Simulation summary

* Be2AgRbF6 (C2/c, No. 15): r2SCAN with spin–orbit coupling SOC-induced valence-band spin splitting 0.00 meV, valence-band spin-splitting coefficient α 0.00 eV Å, conduction-band spin splitting 0.00 meV, CB spin-splitting coefficient α 0.00 eV Å
* Ti6PtAu (Pm-3): DFT-r2SCAN site magnetic moment (max.) 0.28 μ_B, saturation magnetic polarisation J_s 0.00 T, abs(P(E_F)) 0.00 %, energy of the lowest non-ferromagnetic order relative to the ferromagnetic state -7 meV per magnetic atom
* Mn(H2PO4)2·2H2O (P21/c, No. 14): r2SCAN+U+rVV10 average volume of manganese atoms by Bader partitioning 10.2 Å3, average volume of hydrogen atoms by Bader partitioning 1.4 Å3, average volume of phosphorus atoms by Bader partitioning 2.8 Å3, average volume of oxygen atoms by Bader partitioning 16.4 Å3
* Pb2SrO2Cl2 (C2/m, No. 12): r2SCAN+rVV10 in-plane electron mass 0.53 m₀, electron DOS effective mass 0.95 m₀, conduction band effective density of states N_c at 300 K 2.3e+19 cm⁻³, energy separation to the next conduction band 0.23 eV, hole mass 3.2 m₀, in-plane hole mass 7.8 m₀
* Cu2YO4 (C2/c, No. 15), T/K = 300: DFT-r2SCAN ω at 50% κ_ph accumulation 75 cm⁻¹, ω at 90% κ_ph accumulation 168 cm⁻¹
* ScZn2Ga (P4/mmm): DFT-r2SCAN Im ε_inter at ħω = 0.5 eV 33, Im ε_inter at ħω = 0.75 eV 23, Im ε_inter at ħω = 1 eV 22, Im ε_inter at ħω = 1.25 eV 21, Im ε_inter at ħω = 1.5 eV 17, Im ε_inter at ħω = 2 eV 19
* BeK4As2 (R-3m, No. 166): a model fitted to full electron-phonon transport (PBEsol, on bands fitted to HSE06's) peak directionally averaged thermoelectric power factor for electrons, predicted by a model fit to full matrix elements 3.4 μW/(cm K²)
* Sr2Te3O8 (C2/c), holes: HSE06 with spin–orbit coupling (remark: The holes are so heavy that they may hop rather than move in bands, which the calculation assumes) Seebeck coefficient at 300 K and a carrier concentration of 1e+18 cm⁻³ 765 μV/K, Seebeck coefficient at 300 K and a carrier concentration of 1e+19 cm⁻³ 566 μV/K, Seebeck coefficient at 300 K and a carrier concentration of 1e+20 cm⁻³ 367 μV/K, Seebeck coefficient at 300 K and a carrier concentration of 1e+21 cm⁻³ 160 μV/K
* SiPN3 (Pmn21, No. 31): DFT-r2SCAN incompressibility 151 GPa
* PaRbCs2F8 (I-4m2, No. 119): DFT-r2SCAN E_hull 7 meV/atom, energy of cohesion 4.93 eV atom⁻¹, mass density 4.76 g/cc, formation energy with SOC -3.645 eV atom⁻¹
* Sr2Ba2P2O (I4/mmm, No. 139): r2SCAN+rVV10 first moment of the normalized barium partial phonon density of states 75 cm⁻¹, first moment of the normalized strontium partial phonon density of states 126 cm⁻¹, first moment of the normalized phosphorus partial phonon density of states 175 cm⁻¹, first moment of the normalized oxygen partial phonon density of states 315 cm⁻¹
* Y4C2Te (Cmcm): DFT-r2SCAN orbital-resolved DOS at E_F for Y 4d (eV⁻¹ per Y atom) 0.53, orbital-resolved DOS at E_F for C 2p (eV⁻¹ per C atom) 0.078, orbital-resolved DOS at E_F for Te 5s (eV⁻¹ per Te atom) 0.006, orbital-resolved DOS at E_F for Te 5p (eV⁻¹ per Te atom) 0.020
* TiTlLi3S4 (P-43m, No. 215), europium substitutional on lithium (EuLi), in the growth limit that most favours this defect: r2SCAN+rVV10 with HSE06 band edges defect formation energy of the +2 charge state for E_F at the valence band edge -1.14 eV, defect formation energy of the +1 charge state for E_F at the valence band edge -0.69 eV, defect formation energy of the 0 charge state for E_F at the valence band edge 1.92 eV, defect formation energy of the -1 charge state for E_F at the valence band edge 5.13 eV
* zinc blende Ge0.5Si0.5, XPS Ge 3d5/2 signal: DFT-HSE06 electron binding energy with the valence band edge E_v taken as zero 28.70 eV
* Ni2Te (Cmcm), +1.5% biaxial strain in the (010) plane, other dimensions held: DFT-HSE06 density of states within about 0.2 eV of the Fermi energy 0.523 states/eV per atom
* Cu(111) deposited on scheelite-structured PbWO4(101): r2SCAN+rVV10 (remark: this method failed a lab check: a work of adhesion's change between two substrates) work of separation 0.630 J m⁻², work of adhesion (limited to the metal's work of cohesion) 0.632 J m⁻², Young's contact angle 131 °